{"formula": "B1 lead monosulfide", "xc": "LDA", "unit cell volume (8 atoms) [Å³]": 199.8}
{"formula": "hexagonal Sc₂CuP₂", "sg": "P6₃/mmc", "xc": "PBE", "unit cell volume [Å³]": 167.6, "number of formula units Z": 2}
{"formula": "monoclinic TaVGa₂", "sg": "Pm", "xc": "optPBE-vdW", "unit cell volume (4 atoms) [Å³]": 63.13}
{"formula": "tetragonal MgFe₃B₈O₁₆", "sg": "P4̄", "xc": "r2SCAN+U", "unit cell volume (Z = 1) [Å³]": 236.9}